Calculated properties

Calculations on ScReC2 (P63/mmc) with r2SCAN, from the Fermi surface yield a mean intraband plasma frequency of 1.96 eV.
Calculations on La₄Pt₃Si (#31) with r2SCAN, from the Fermi surface yield a mean intraband plasma frequency of 1.54 eV.
Calculations on zirconium tin carbide MAX phase (#194) with r2SCAN+rVV10, from the Fermi surface yield a mean intraband plasma frequency of 4.83 eV.
Calculations on Y₄BCF₄ (#164) with r2SCAN, from the Fermi surface yield a mean intraband plasma frequency of 2.62 eV.
With r2SCAN, from the Fermi surface, we obtain for D023-ZrGa₃ a mean intraband plasma frequency of 4.91 eV.
With r2SCAN+rVV10, from the Fermi surface, we obtain for AuZrTe₅ (#63) a mean intraband plasma frequency of 2.95 eV.
With r2SCAN+rVV10, from the Fermi surface, we obtain for AgMo₆Se₈ Chevrel phase a mean intraband plasma frequency of 1.47 eV.
Calculations on KAu₅ (#191) with r2SCAN, from the Fermi surface yield a mean intraband plasma frequency of 5.60 eV.